DFT results

compound, space group, functional, result
monoclinic CrNb2Se4, "C2/m, monoclinic", PBE, conventional cell volume (14 atoms) 276.6 Å³
triclinic Nb4Ru4CN3, "P-1, triclinic", r2SCAN, volume of the unit cell (Z = 2) 288.9 Å³; volume per atom 12.04 Å³
triclinic C14H14Cl2N2OZn, "P-1, triclinic", HSE06+D3, unit cell volume 736.6 Å³; number of atoms in the cell 68
open-framework silicon (Si24), -, r²SCAN+rVV10, unit-cell volume 518.1 Å³; number of atoms in the cell 24; volume per atom 21.59 Å³